Simulation summary

[LDA] NaBi₂ (space group Fd-3m): unit cell volume = 792.2 Å³, number of atoms in the cell = 24, volume per atom = 33.01 Å³